Calculated properties

Al4GaInP6 (No. 156) was studied in PBEsol, where its volume of the conventional unit cell equals 253.8 Å³ and its number of formula units Z equals 1.